Calculated properties

We ran DFT (r2SCAN) on Cs1 Se1 Tl1 (P4/nmm) and found that its unit cell volume is 233.9 Å³ and its number of atoms in the cell is 6.

When BaMg(CO3)2 (R-3c) is calculated with DFT (r2SCAN), the unit cell volume (hexagonal axes) is 732.0 Å³ and the number of atoms in the cell is 60.

We ran DFT (r2SCAN) on CaCuSb (P63/mmc) and found that its unit cell volume (Z = 2) is 140.8 Å³.

We ran DFT (r2SCAN) on Co2 Ni1 Pd1 Pt4 (Amm2) and found that its unit cell volume is 222.4 Å³ and its number of formula units Z is 2.